Calculated properties

crystal; symmetry; method; remark; result
orthorhombic TaNb2Co8Ni; Pmm2; DFT (PBE); -; unit-cell volume (12 atoms) 145.3 Å³
hexagonal YPtPb; P-62m; DFT (r2SCAN); -; "unit-cell volume 204.0 Å³; number of atoms in the cell 9"
monoclinic LuScCCl2; P2/m; rVV10; doubtful: it relaxed to a cell whose proportions differ from the given one's by over 8%; "unit-cell volume 193.5 Å³; number of atoms in the cell 10"
orthorhombic Rh2CdMg3; Cmmm; DFT (r2SCAN); -; "unit-cell volume 195.0 Å³; number of formula units Z 2"
trigonal Ni2MoSe5; P3m1; r2SCAN+rVV10; -; unit-cell volume (Z = 8) 1219 Å³
trigonal V2SnS4Se2; P3m1; rev-vdW-DF2; -; unit-cell volume (Z = 1) 173.6 Å³
SmRh3C; Pm-3m; DFT (PBEsol); -; "unit-cell volume 71.43 Å³; number of formula units Z 1"
orthorhombic NbWCN; Pmm2; MACE-MPA-0 (machine-learned potential); -; "unit-cell volume 42.75 Å³; number of formula units Z 1"
monoclinic BiInO3; Cm; DFT (PBEsol); -; "unit-cell volume (10 atoms) 159.1 Å³; volume per atom 15.91 Å³"
CoNi2; P63/mmc; DFT (r2SCAN); -; "unit-cell volume 63.48 Å³; number of atoms in the cell 6; volume per atom 10.58 Å³"
rhombohedral GdMg3Rh3; R3c; DFT (PBE); -; unit-cell volume (hexagonal axes, Z = 6) 772.0 Å³
hexagonal InB5N6; P-62m; PET-OMAD-S+D3(BJ) (machine-learned potential); -; "unit-cell volume 117.0 Å³; number of formula units Z 1"
tetragonal AgCuHgGeS4; I-4; B3PW91; -; "unit-cell volume 348.9 Å³; number of formula units Z 2"
tetragonal BaRuRhP2; I-4m2; hybrid DFT (HSE06); -; "unit-cell volume (10 atoms) 196.5 Å³; volume per atom 19.65 Å³"
hexagonal GdNiIr4; P6_3/mmc; DFT (r2SCAN); -; "unit-cell volume 199.2 Å³; number of atoms in the cell 12; volume per atom 16.60 Å³"
alpha-PbO2-type ZnF2; -; DFT (PBE); -; "unit-cell volume (Z = 4) 143.1 Å³; volume per atom 11.93 Å³"